Calculated properties

1. Bi3GaS3Se3 (Pm): r²SCAN+rVV10 cell volume V (10 atoms) 268.0 Å³
2. spinel CdFe₂O₄: BEEF-vdW cell volume V 689.9 Å³, number of atoms in the cell 56